Computed values

DFT-PBEsol run on Sc8P2TeSeS4 in C2/m finished: unit cell volume = 599.1 Å³, number of atoms in the cell = 32
PET-OMat-S (machine-learned potential) run on Hf3ZrO8 in P-4m2 finished: unit cell volume = 135.9 Å³, number of atoms in the cell = 12
PBE+U run on Sn5ZrMn4O15 in Cmm2 finished: unit cell volume = 692.5 Å³, number of formula units Z = 2, volume per atom = 13.85 Å³
DFT-r2SCAN run on Zr2Se3 in #15 finished: volume of the unit cell (20 atoms) = 462.6 Å³